Simulation summary

According to r2SCAN+rVV10, La3Cu3Bi4 (I-43d, cubic) has a ΔE_f of -0.8 eV atom⁻¹. At the r2SCAN+rVV10 level, CaIn3N4 (P-43m, cubic) shows a ΔE_f of -0.1 eV atom⁻¹. According to HSEsol, beta-Zn3(PO4)2 has a ΔE_f of -2.1 eV atom⁻¹. In the lab, Zn3(PO4)2 (phase not stated) shows a formation enthalpy of -2892 kJ/mol (298 K). According to r²SCAN, Nb4MoGaAl2 (I4/mcm, tetragonal) has a ΔE_f of -0.3 eV atom⁻¹. At the r²SCAN level, ZnSiO3 (Ibam, orthorhombic) shows a ΔE_f of -2.4 eV atom⁻¹. When ZnSiO3 (phase not stated) is measured, the formation enthalpy is -1260 kJ/mol (298 K). According to MACE-MPA-0 (machine-learned potential), Be2IrZnO6 (R-3, rhombohedral) has a ΔE_f of -1.6 eV atom⁻¹. At the r²SCAN level, Y2Fe2Rh2IrB4 (Fmmm, orthorhombic) shows a ΔE_f of -0.6 eV atom⁻¹. At the PET-OMat-S (machine-learned potential) level, TiPdP (P-62m, hexagonal) shows a ΔE_f of -0.9 eV atom⁻¹. According to HSEsol, MgSnAsP (I212121, orthorhombic) has a ΔE_f of -0.4 eV atom⁻¹. According to r²SCAN, TaCu6Ni2 (C2/m, monoclinic) has a ΔE_f of 0.0 eV atom⁻¹. At the PET-MAD-S 1.6 (machine-learned potential) level, TiAu4 (C2/m) shows a ΔE_f of -0.2 eV atom⁻¹. At the rMS-RPBEl level, Ti2CO (P4/mmm) shows a ΔE_f of -1.6 eV atom⁻¹. According to r²SCAN, Sc4CSe2S (P2/m, monoclinic) has a ΔE_f of -1.7 eV atom⁻¹. At the r²SCAN level, Sr2InZrS5 (Cmc21, orthorhombic) shows a ΔE_f of -1.8 eV atom⁻¹. According to r2SCAN+rVV10, C16H14N2O2 (P-1, triclinic) has a ΔE_f of -0.1 eV atom⁻¹. According to r²SCAN, SrCaNi2As2 (P-3m1, trigonal) has a ΔE_f of -0.9 eV atom⁻¹.